Simulation summary

Pd6Ag2BP (R-3) by r2SCAN -> Pd 4d partial density of states at the Fermi level per eV per Pd atom 0.19, Ag 4d partial density of states at the Fermi level per eV per Ag atom 0.033, B 2p partial density of states at the Fermi level per eV per B atom 0.21, P 3p partial density of states at the Fermi level per eV per P atom 0.35
La3MgPt (C2/m) by r2SCAN -> La 5d partial density of states at the Fermi level per eV per La atom 1.07, La 4f partial density of states at the Fermi level per eV per La atom 0.10, Pt 5d partial density of states at the Fermi level per eV per Pt atom 0.15
Sr4InGa2 (R-3m) by r2SCAN -> Sr 4d partial density of states at the Fermi level per eV per Sr atom 0.32, In 5s partial density of states at the Fermi level per eV per In atom 0.049, In 5p partial density of states at the Fermi level per eV per In atom 0.098, Ga 4s partial density of states at the Fermi level per eV per Ga atom 0.010, Ga 4p partial density of states at the Fermi level per eV per Ga atom 0.81
PdSi2Sr (Cmcm) by r2SCAN -> Sr 4d partial density of states at the Fermi level per eV per Sr atom 0.36, Pd 4d partial density of states at the Fermi level per eV per Pd atom 0.26, Si 3p partial density of states at the Fermi level per eV per Si atom 0.40